compound	symmetry	functional	result
YFe4Pd2	#136	r2SCAN	cell volume (14 atoms) 223.3 Å³
In3Al2AsSb4	#160	PBEsol	volume of the conventional unit cell (hexagonal axes) 931.2 Å³; number of atoms in the cell 30